First-principles data

## As<sub>2</sub>BaO<sub>8</sub>Zr in P-3, no. 147
r2SCAN meta-GGA results
volume of the conventional unit cell (12 atoms): 188.5 Å³

## Hg2SeTe in P-4m2
GGA-PBEsol results
volume of the conventional unit cell (4 atoms): 127.1 Å³